* Au1 Sr4 Zn3 (Pmm2, #25): r2SCAN formation energy -0.36 eV per atom
* Cl3 Na1 Tl1 (R3, #146): r2SCAN+rVV10 formation energy -1.47 eV per atom